First-principles data

r2SCAN+rVV10 gives Cu3GaTe4 in R3m a mean interband ε2 from 800 to 2500 nm of 11. DFT (r2SCAN) gives rhombohedral LaMgAg<sub>4</sub>In<sub>2</sub> in R-3m an electrons per atom (filled shells, La 5d) of 2.2, a band centre from the Fermi level (filled shells, La 5d) of -1.80 eV, an electrons per atom (filled shells, La 4f) of 0.1, a band centre from the Fermi level (filled shells, La 4f) of -1.75 eV, an electrons per atom (filled shells, Ag 4d) of 9.8 and a band centre from the Fermi level (filled shells, Ag 4d) of -5.18 eV. DFT (r2SCAN) predicts that tetragonal ThAu<sub>2</sub>Si<sub>2</sub> in I4/mmm has a plasma frequency of 4.25 eV, a rms Fermi velocity of 6.84 ×10⁵ m/s, a resistivity times mean free path of 19.4 ×10⁻¹⁶ Ω m², a lowest plasma frequency of 3.55 eV, a highest plasma frequency of 4.56 eV and a resistivity times mean free path along best axis of 17.0 ×10⁻¹⁶ Ω m². PET-MAD-S 1.6+D3(BJ) (machine-learned potential) predicts that hexagonal LaCuO<sub>2</sub> in P6<sub>3</sub>/mmc has a shear modulus (Hill average) of 26.27 GPa, a Young's modulus (Hill average) of 72.82 GPa, an elastic constant C11 of 158.4 GPa, an elastic constant C12 of 68.76 GPa, an elastic constant C13 of 80.17 GPa and an elastic constant C33 of 190.2 GPa. r2SCAN with HSE06 band edges gives Ti<sub>W</sub> in rhombohedral Ti<sub>3</sub>W(PO<sub>4</sub>)<sub>6</sub> in R3 a zero phonon line (electron capture at charge -1) of 2.55 eV, a relaxation energy (electron capture at charge -1) of 1.23 eV, a mean phonon energy (electron capture at charge -1) of 79 meV, a lower bound on the Huang Rhys factor (electron capture at charge -1) of 15.5, a classical barrier to nonradiative capture (electron capture at charge -1) of 0.35 eV and an emission peak if radiative (electron capture at charge -1) of 1.32 eV. HSE06 with spin–orbit coupling gives free holes in Rb2NaRhF6 in Fm-3m (remark: The holes are so heavy that they may hop rather than move in bands, which the calculation assumes) a Seebeck coefficient at 600 K (doping 1e+18 per cm³) of 830 μV/K, a Seebeck coefficient at 600 K (doping 1e+19 per cm³) of 632 μV/K, a Seebeck coefficient at 600 K (doping 1e+20 per cm³) of 433 μV/K and a Seebeck coefficient at 600 K (doping 1e+21 per cm³) of 231 μV/K. HSE06+D3 predicts that rhombohedral ScSbTe<sub>3</sub> in R3m has a net magnetic moment of 0.00 μB per atom. DFT (r2SCAN) gives AgBr3 in R-3m a lowest optical phonon at the zone centre (negative if imaginary) of 48.61 cm⁻¹. r2SCAN+SOC gives a (110)-oriented surface of tetragonal TiIr<sub>4</sub>Al<sub>5</sub> in P4/mmm (d<sub>slab</sub> = 8.3 Å) a work function of 4.86 eV. DFT (PBEsol) gives Ti4IrAu in P4/mmm a lowest optical phonon at the zone centre (negative if imaginary) of 69.52 cm⁻¹. r2SCAN+rVV10 gives orthorhombic Sr<sub>6</sub>RhPd in Amm2 (remark: metallic, and in good metals electrons carry most of the heat) a bulk over shear modulus of 1.80, a longitudinal sound speed of 2.98 km/s, a transverse sound speed of 1.68 km/s, a mean sound speed of 1.87 km/s, a Debye temperature of 166 K and a minimum lattice thermal conductivity of 0.31 W/(m K). r2SCAN+rVV10 predicts that orthorhombic silicon phosphide in Cmc2<sub>1</sub> has a percent change of axes for 1 percent of volume (a) of 0.08, a percent change of axes for 1 percent of volume (b) of 0.07 and a percent change of axes for 1 percent of volume (c) of 0.85. r2SCAN+rVV10 predicts that rhombohedral CsAsS in R-3 has a bulk modulus of 15 GPa. DFT (r2SCAN) gives Ti2Te in C2/m a log moment slope with log volume of 6.45 and a hydrostatic bulk modulus of 70.7 GPa. PBE0 gives calcite CaCO3 in R-3c a formation energy of -2.36 eV per atom. In the lab, it shows a formation enthalpy of -1206.9 kJ/mol (calcite, 298 K). hybrid DFT (HSE06) predicts that the (11-1) surface of W(PO4)F in C2/c (ending in O over P, from the bulk band edges) has a surface ionization energy of 9.17 eV.